Task: estimate the DFT (PBEsol) result for ScAgSSe (Cm, monoclinic) ((010) in-plane biaxial strain of -3%, no out-of-plane cell relaxation).
Answer: E_strain 20.56 meV/atom and avg. in-plane stress (+ = tension) -5.929 GPa

Task: estimate the PET-OMAD-S (machine-learned potential) result for Ti2GaC MAX phase (P63/mmc) (+2.4% uniaxial strain along [0001]).
Answer: E_strain 5.293 meV/atom and stress along the uniaxial loading direction (positive for tension) 5.295 GPa